Simulation summary

We ran DFT (r2SCAN) on monoclinic Cu₂GeSe₃ (Cc) (remark: without LO-TO splitting) and found that its highest-frequency Γ mode without LO–TO splitting is 273 cm^-1.
We ran DFT (r2SCAN) on CaMgNi4 (F-43m) (remark: without LO-TO splitting) and found that its highest-frequency Γ mode without LO–TO splitting is 286 cm^-1.
When orthorhombic Nb-Ta-Mo compound Nb₂TaMo₃ (Cmm2) is calculated with PET-OMAD-S (machine-learned potential) (remark: without LO-TO splitting), the highest-frequency Γ mode without LO–TO splitting is 245 cm^-1.
When Ti3Rh2NiGaAl2 (Amm2) is calculated with DFT-PBEsol (remark: without LO-TO splitting), the highest-frequency Γ mode without LO–TO splitting is 355 cm^-1.
We ran DFT (r2SCAN) on tetragonal SnGe₆Si (I4̄) (+3% biaxial strain in the (001) plane) (remark: without LO-TO splitting) and found that its highest-frequency Γ mode without LO–TO splitting is 352 cm^-1.
When tetragonal Ca-Y-Ag-Au compound CaY₂Ag₂Au (I4mm) is calculated with DFT-PBEsol (remark: without LO-TO splitting), the highest-frequency Γ mode without LO–TO splitting is 196 cm^-1.
When tetragonal magnesium mercury fluoride MgHgF₄ (P4/mmm) is calculated with SevenNet-0 (machine-learned potential) (remark: without LO-TO splitting), the highest-frequency Γ mode without LO–TO splitting is 405 cm^-1.
When orthorhombic Fe-Pt-Pd-Rh compound Fe₂PtPd₃Rh₂ (Pmmm) is calculated with PET-OMat-S (machine-learned potential) (remark: without LO-TO splitting), the highest-frequency Γ mode without LO–TO splitting is 218 cm^-1.